{"compound": "Cs4RbF5", "space_group": "C2/m", "method": "SevenNet-l3i5 (machine-learned potential)", "conventional cell volume [Å³]": 554.5, "number of formula units Z": 2}
{"compound": "TiHf2NbO8", "space_group": "Cmm2", "method": "DFT (PBEsol)", "conventional cell volume [Å³]": 282.0, "number of atoms in the cell": 24, "volume per atom [Å³]": 11.75}